Calculated properties

formula; space group; method; colour parameter L*; CIELAB red-green coordinate a*; yellowness (b*); CIE 1976 a,b chroma
MgTiCo2; Fm-3m; r2SCAN; 78; 0.00; -3; 3
Y3PtAl3; C2/m; r2SCAN; 76; -1; 5; 5
Ti4MoIr5; P4/mmm; r2SCAN; 81; 0.00; -1; 1
Ba2ZnIn3Ga4; P-4m2; r2SCAN; 81; 1; -1; 1
La2Au4Ga3Bi; P-4m2; r2SCAN; 80; -2; 5; 6
Zr2GeC MAX phase; -; r2SCAN; 77; 0.00; 1; 1
Pd6GaAl5; Immm; r2SCAN; 74; 33; 22; 40
Ag2Au4Ga; C2/m; r2SCAN; 90; -2; 10; 10
Pd2PTe2; P63/mmc; r²SCAN+rVV10; 86; -3; 5; 6
La3NiIr; C2/m; r2SCAN; 76; -2; 4; 5
YRhPdSi2; I-4m2; r2SCAN; 78; -1; 10; 10
Pd4PtIn; Cmmm; r2SCAN; 83; 1; 4; 4